Simulation summary

Within r²SCAN+rVV10 shifted to the HSE06 gap, NaSr₂CeS₄ in P2/m is found to have a calculated excess of the optical onset over the energy gap of 1.74 eV, a photon energy hν at the 10 per micron onset of direct absorption of 5.15 eV, a linear absorption coefficient (direct transitions, 589 nm) of 0.00 per μm and a η_max of an ideal 0.5 μm thick solar cell (direct transitions only) of 2.1 %.

Within r²SCAN+U shifted to the HSE06 gap, Ag3NiF6 in P21/c is found to have a calculated excess of the optical onset over the energy gap of 0.13 eV, a photon energy hν at the 10 per micron onset of direct absorption of 1.73 eV, a linear absorption coefficient (direct transitions, 589 nm) of 25 per μm and a η_max of an ideal 0.5 μm thick solar cell (direct transitions only) of 26.3 %.

FrAgF3 in I4/mcm was studied in r²SCAN shifted to the HSE06 gap, where its calculated excess of the optical onset over the energy gap equals 0.13 eV, its photon energy hν at the 10 per micron onset of direct absorption equals 2.50 eV, its linear absorption coefficient (direct transitions, 589 nm) equals 0.00 per μm and its η_max of an ideal 0.5 μm thick solar cell (direct transitions only) equals 16.9 %.

IrF4 in P212121 was studied in r²SCAN shifted to the HSE06 gap, where its calculated excess of the optical onset over the energy gap equals 0.00 eV, its photon energy hν at the 10 per micron onset of direct absorption equals 2.30 eV, its linear absorption coefficient (direct transitions, 589 nm) equals 0.00 per μm and its η_max of an ideal 0.5 μm thick solar cell (direct transitions only) equals 17.1 %.